Simulation summary

Compound, Space group, Functional, Electronic DOS at the Fermi energy [per eV per atom]
rhombohedral Ba2Mg6ZnGa, R-3m, DFT-r2SCAN, 0.36
orthorhombic La2InN, Cmcm, DFT-r2SCAN, 0.56
tetragonal Y2RuAuC, P4/mmm, DFT-r2SCAN, 0.45
monoclinic Ba2Sn2As2P, C2/m, r²SCAN+rVV10, 0.17
monoclinic Ca2Co, C2/m, r²SCAN+rVV10, 0.76
rhombohedral MnAu12Al6, R-3, DFT-r2SCAN, 0.31
tetragonal Ta4Nb3Pd, P4/mmm, DFT-r2SCAN, 0.94
orthorhombic HfAgZn2, Cmcm, DFT-r2SCAN, 0.52
orthorhombic V6PtGa, Amm2, DFT-r2SCAN, 0.80
monoclinic Mg3Pt4Al7, C2/m, DFT-r2SCAN, 0.32
cubic Mg2Rh6C, Fm-3m, DFT-r2SCAN, 0.61
monoclinic Hf4PSe5, C2/m, DFT-r2SCAN, 0.28
Zn13Ga3, Amm2, DFT-r2SCAN, 0.25
monoclinic Ta12NbO33, C2, DFT-r2SCAN, 0.16
orthorhombic VWB3, Cmcm, DFT-r2SCAN, 0.36
hexagonal Ho6FeBi2, P-62m, r²SCAN+rVV10, 0.69
orthorhombic ZrNb2Rh5, Pbam, DFT-r2SCAN, 0.70
triclinic Nb4Rh5Ir, P-1, DFT-r2SCAN, 0.70
tetragonal Pd7InP2, I4/mmm, DFT-r2SCAN, 0.40
tetragonal Sr2CuAu4Zn3, P-4m2, DFT-r2SCAN, 0.43
tetragonal LaAgAl2Si, I4mm, DFT-r2SCAN, 0.35
monoclinic Y2MoCoSi2C, Cm, DFT-r2SCAN, 0.62
SmPd2As2, I4/mmm, DFT-r2SCAN, 0.27
monoclinic La6GeAs3P2, C2/m, r²SCAN+rVV10, 0.47